Crystal & Space group & System & Functional & κ_L along a in a single 100 nm grain [W/(m K)] & Lattice thermal conductivity κ_L of an individual 100 nm crystallite along the b axis [W/(m K)] & c-axis lattice thermal conductivity of a single 100 nm grain [W/(m K)] \\
\hline
EuZnSbF & P4/nmm & at 300 K & r2SCAN & 2.1 & 2.1 & 1.4 \\
BiAlS3 & P2_1/c, monoclinic & at T = 600 K & r2SCAN+rVV10 & 0.78 & 1.1 & 0.57 \\
SrZrWO6 & P-31c & at 300 K & r2SCAN & 3.0 & 3.0 & 1.7 \\
SbAsP2 & Cm, monoclinic & at T = 300 K & r2SCAN+rVV10 & 1.4 & 14 & 3.1 \\
Ba2V(BO3)2 & C2/m, monoclinic & at T = 600 K & r2SCAN+U & 1.8 & 1.5 & 1.0 \\
Mg3Ni3MnO8 & R-3m, rhombohedral & at T = 600 K & r2SCAN+U & 4.6 & 4.6 & 5.1 \\
NiFeTa4O12 & Cmmm, orthorhombic & at T = 600 K & r2SCAN+U & 2.8 & 2.9 & 2.6 \\
ZnScGaO4 & R3m, rhombohedral & at T = 600 K & r2SCAN & 5.6 & 5.6 & 2.6 \\
SrCaFe(PO4)2 & P-1 & at 300 K & r2SCAN+U & 1.7 & 1.7 & 1.6 \\
Fe3(BO3)2 & Pnnm, orthorhombic & at T = 300 K & r2SCAN+U & 4.0 & 3.6 & 2.9 \\
Sr2NbWN5 & Cmc2_1, orthorhombic & at T = 300 K & r2SCAN & 6.8 & 1.5 & 1.8 \\
CrTaO4 & I4_1md, tetragonal & at T = 600 K & r2SCAN+U & 4.4 & 4.4 & 5.4 \\
In2CrTeO8 & Cmmm, orthorhombic & at T = 300 K & r2SCAN & 13 & 7.4 & 13 \\
MgHgSe2 & R3m & at 300 K & r2SCAN+rVV10 & 1.7 & 1.7 & 0.54 \\
SiTe2 & I-42d, tetragonal & at T = 300 K & r2SCAN+rVV10 & 2.2 & 2.2 & 2.5 \\
MgGaAlSe4 & I-4 & at 600 K & r2SCAN+rVV10 & 2.1 & 2.1 & 2.9 \\
ZnPtO3 & R-3 & at 300 K & r2SCAN & 8.6 & 8.6 & 4.6 \\
BaSr4Au2O8 & I4/mmm, tetragonal & at T = 600 K & r2SCAN & 1.7 & 1.7 & 2.1 \\
SrAuF6 & P-1 & at 300 K & r2SCAN & 1.7 & 1.4 & 1.6 \\
Li2BaMnV2O8 & P-3, trigonal & at T = 300 K & r2SCAN+U & 2.5 & 2.5 & 1.9 \\
Al2CO & I-42d, tetragonal & at T = 300 K & r2SCAN & 26 & 26 & 28 \\
Cs2CoS2 & Ibam, orthorhombic & at T = 300 K & r2SCAN+rVV10 & 0.77 & 0.44 & 1.7 \\
SrWN3 & C2/m, monoclinic & at T = 600 K & r2SCAN & 2.1 & 4.3 & 2.9 \\
AgFeV2O7 & P-1, triclinic & at T = 300 K & r2SCAN+U & 1.6 & 1.5 & 1.6 \\